DFT results

Compound, Symmetry, Method, Heat capacity at constant volume (50 K) [J/(mol K)], Heat capacity at constant volume (100 K) [J/(mol K)], Heat capacity at constant volume (200 K) [J/(mol K)], Heat capacity at constant volume (298 K) [J/(mol K)], Heat capacity at constant volume (600 K) [J/(mol K)], Heat capacity at constant volume (1000 K) [J/(mol K)]
Mn2GaCr3S8, R-3m, r2SCAN, 50, 154, 272, 309, 339, 346